Crystal, Space group, Theory, Result
ordered NbNiSi0.75Ge0.25, No. 107, PBEsol, volume of the conventional unit cell 324.0 Å³; number of atoms in the cell 24
ZnAlSbTe, Pca21, PBEsol, cell volume (16 atoms) 456.2 Å³
WTe2, No. 31, PBE+D3(BJ), unit cell volume (Z = 4) 296.6 Å³
α-MnMoO4, C2/m, AM05, conventional cell volume (48 atoms) 668.6 Å³; volume per atom 13.93 Å³